At the r2SCAN+U shifted to the HSE06 gap level, FeLi2O6Pu (R3) shows a RI (long-wavelength limit) of 2.53, a high-frequency relative permittivity of 6.40, a refractive index at a wavelength of 589 nm of 2.83, a Δn(λ → ∞) of 0.043, an optical birefringence at 589 nm of 0.075 and a threshold energy for direct absorption of 1 per micrometer of 2.48 eV.
At the r2SCAN+D4 level, GeI2 (P-3m1) shows a volumetric mass density of 4.97 g cm⁻³ and an E_compound − E_competing phases of -26 meV per atom.
At the AM05 level, hafnium disulfide (Pca21) shows an atomic volume of 19.1 Å³ per atom.
At the r²SCAN level, Ca6GeSi2 (Immm) shows a Ge 4s PDOS per atom integrated over occupied states of 1.8, a centroid of the occupied Ge 4s PDOS (E_F = 0) of -7.97 eV, a Ge 4p PDOS per atom integrated over occupied states of 4.1, a centroid of the occupied Ge 4p PDOS (E_F = 0) of -1.72 eV, a Si 3p PDOS per atom integrated over occupied states of 4.1 and a centroid of the occupied Si 3p PDOS (E_F = 0) of -1.94 eV.
At the r²SCAN level, La2O7Y2 (C2/m) shows a bulk modulus B of 137 GPa.
According to r2SCAN+U, the (110) surface of Ti2Si2O7 (C2/m) (ending in 2 O over Ti) has a tensile surface stress τ averaged over in-plane directions of 2.5 N/m.
At the GAM level, FeCo2Ni2Pt (Amm2) (1 + 1 superlattice) shows an electronic density of states near the Fermi level (within about 0.4 eV) of 0.976 states/eV per atom, a spin polarization ratio near the Fermi energy of -69.04 % and a largest on-site spin moment of 2.910 μB.
At the r2SCAN+rVV10 level, Pb4Se4SnTe (R3m) (remark: doubtful: two programs disagree under rVV10) shows a c lattice constant of 53.48 Å.
At the HSE level, Er5Ru2O12 (C2/m) (remark: 4f levels left out) shows a theoretical direct band gap of 2.32 eV.
At the r²SCAN level, CrLi4O12Po3 (P2) shows an average volume of lithium atoms by Bader partitioning of 3.3 Å^3, an average volume of chromium atoms by Bader partitioning of 6.8 Å^3, an average volume of polonium atoms by Bader partitioning of 13.5 Å^3 and an average volume of oxygen atoms by Bader partitioning of 14.7 Å^3.
According to r²SCAN, La3AgO6 (P2/m) has a splitting of the top two valence bands of 0.20 eV.
According to r2SCAN+rVV10, hexagonal zinc indium sulfide (P-3m1) (300 K) has a lattice thermal conductivity along the a axis of 5.7 W m⁻¹ K⁻¹, a lattice thermal conductivity κ_l in the b direction of 5.7 W m⁻¹ K⁻¹ and a lattice thermal conductivity κ_l in the c direction of 0.82 W m⁻¹ K⁻¹.